First-principles data

r2SCAN with HSE06 band edges predicts that the crystalline Pt3Ag–a-ZrO2 interface, interfacial oxygen 7 nm⁻² (remark: a learned potential made the glass; doubtful) has a hole barrier of 1.499 eV.